DFT-r2SCAN run on SrPd5As2 [Immm, #71] finished: spectral width of the indefinite-permittivity range = 0.00 eV, average interband ε₂ between 800 and 2500 nm = 29
r2SCAN+rVV10 run on HTeSe2 [C2/m, #12] finished: spectral width of the indefinite-permittivity range = 2.29 eV, average interband ε₂ between 800 and 2500 nm = 8.8
DFT-r2SCAN run on Pd8Pt2In [C2/m, #12] finished: spectral width of the indefinite-permittivity range = 0.00 eV, average interband ε₂ between 800 and 2500 nm = 62
DFT-r2SCAN run on SrIr2PdGa4 [R-3m] finished: spectral width of the indefinite-permittivity range = 0.00 eV, average interband ε₂ between 800 and 2500 nm = 28
DFT-r2SCAN run on Sr2Pt6GeAs [C2/m] finished: spectral width of the indefinite-permittivity range = 0.00 eV, average interband ε₂ between 800 and 2500 nm = 29
DFT-r2SCAN run on Sc2IrPd [P4/mmm, #123] finished: spectral width of the indefinite-permittivity range = 0.00 eV, average interband ε₂ between 800 and 2500 nm = 25
r2SCAN+rVV10 run on Y6Bi5Se [C2/m] finished: spectral width of the indefinite-permittivity range = 0.00 eV, average interband ε₂ between 800 and 2500 nm = 4.3
DFT-r2SCAN run on Y2NiPt4Ga3 [P-4m2, #115] finished: spectral width of the indefinite-permittivity range = 0.00 eV, average interband ε₂ between 800 and 2500 nm = 41
DFT-r2SCAN run on Sc6Rh5Si [Cmmm, #65] finished: spectral width of the indefinite-permittivity range = 0.00 eV, average interband ε₂ between 800 and 2500 nm = 46
DFT-r2SCAN run on Mg2Cu3Ga2 [C2/m, #12] finished: spectral width of the indefinite-permittivity range = 0.00 eV, average interband ε₂ between 800 and 2500 nm = 40
DFT-r2SCAN run on MgAuZn11 [C2/m, #12] finished: spectral width of the indefinite-permittivity range = 0.00 eV, average interband ε₂ between 800 and 2500 nm = 73
DFT-r2SCAN run on Mg3Ir2In [Cmmm, #65] finished: spectral width of the indefinite-permittivity range = 0.00 eV, average interband ε₂ between 800 and 2500 nm = 42
DFT-r2SCAN run on Sr2Ag2In [C2/c, #15] finished: spectral width of the indefinite-permittivity range = 0.00 eV, average interband ε₂ between 800 and 2500 nm = 40
DFT-r2SCAN run on Ti2PdAuAl2 [P-6m2, #187] finished: spectral width of the indefinite-permittivity range = 0.00 eV, average interband ε₂ between 800 and 2500 nm = 30
DFT-r2SCAN run on Ta6NbMo5 [Cmmm] finished: spectral width of the indefinite-permittivity range = 0.00 eV, average interband ε₂ between 800 and 2500 nm = 31
DFT-r2SCAN run on Mg2Pd5P [Pbam] finished: spectral width of the indefinite-permittivity range = 0.00 eV, average interband ε₂ between 800 and 2500 nm = 37